First-principles data

GaSi7Te2 in Cmc21, no. 36 was studied in r²SCAN+D4, where its magnetic moment equals 0.00 μB/formula unit. Y2RuCo3 in R-3m, no. 166 was studied in GGA-PBEsol, where its magnetic moment equals 2.20 μB/formula unit. CaCo2P2 in I4/mmm was studied in r²SCAN, where its total magnetic moment equals 1.39 μB per formula unit. Within r²SCAN, Cr5Fe3 in Cmmm (remark: doubtful; other calculations of this phase find no net moment) is found to have a magnetic moment of 5.64 μB/formula unit. Li8OsO6 in P-1, no. 2 was studied in r²SCAN, where its net moment per formula unit equals 0.00 μB. Th2TaReN6 in P21/c was studied in r²SCAN, where its total magnetic moment equals 0.00 μB per formula unit. Within TASK, Ti2MnSe3S3 in Cm, no. 8 (remark: another spin order may be lower) is found to have a magnetic moment of 3.02 μB/formula unit. Within GGA-PBE, IrCoCuAl in F-43m, no. 216 (remark: another spin order may be lower) is found to have a magnetic moment of 1.08 μB per formula unit. TiBiRu2O6 in R3, no. 146 was studied in GGA-PBEsol (remark: another spin order may be lower), where its total magnetic moment equals 0.98 μB per formula unit. Within r²SCAN+U, Cs4Ti3Cl10 in Cmce, no. 64 is found to have a magnetic moment per formula unit of 0.00 μB. corundum-type dithallium trioxide was studied in r²SCAN, where its total spin moment equals 0.00 μB/formula unit. Sr2LaSbO6 in R-3, no. 148 was studied in r²SCANh, where its total spin moment equals 0.00 μB/formula unit.